Compound, Symmetry, Functional, Remark, Result
triclinic CdAgCuGeS3Se, P1, PET-OMat-S (machine-learned potential), -, unit cell volume (Z = 1) 181.5 Å³
LaAg2Zn, R-3m, PBEsol, -, "unit cell volume (hexagonal axes, 12 atoms) 261.5 Å³; volume per atom 21.79 Å³"
Sr2TeI2, C2/m, r2SCAN+D3(BJ), -, unit cell volume (Z = 2) 421.5 Å³; volume per atom 42.15 Å³
cubic barium metal, Im-3m, LDA, -, unit cell volume (2 atoms) 99.43 Å³; volume per atom 49.72 Å³
trigonal Si8C7Ge, P3m1, rev-vdW-DF2, -, unit cell volume 190.8 Å³; number of atoms in the cell 16
tetragonal Sr4GeS5, I4, TM, doubtful: the cell isn't fully relaxed, unit cell volume (20 atoms) 523.5 Å³
trigonal Ti6Sc5B10C6, P3m1, r2SCAN+rVV10, -, unit cell volume 271.1 Å³; number of atoms in the cell 27; volume per atom 10.04 Å³
tetragonal RhTa4, I4/m, HSEsol, -, unit cell volume 166.8 Å³; number of atoms in the cell 10
tetragonal VTa2Si2, P4/mbm, N12, -, unit cell volume (10 atoms) 148.3 Å³
orthorhombic ordered Cs0.5Rb1.5PtBi2, Amm2, HSE06, -, unit cell volume (20 atoms) 786.2 Å³
tetragonal PtBaSi3, I4mm, HISS+SOC, -, unit cell volume (10 atoms) 192.2 Å³
Y2TiNbGe2, P-4m2, LDA, -, unit cell volume (Z = 1) 119.0 Å³
CaAgMgSi2, I-4m2, TPSS, -, unit cell volume (10 atoms) 199.3 Å³
rhombohedral AuRbF6, R-3, SevenNet-0 (machine-learned potential), -, "unit cell volume (hexagonal axes, Z = 3) 426.5 Å³"
Ca2OSe, Pmmm, HSEsol, -, unit cell volume 638.4 Å³; number of formula units Z 8
SrScB12, P4/mmm, r2SCAN, -, unit cell volume 139.9 Å³; number of atoms in the cell 14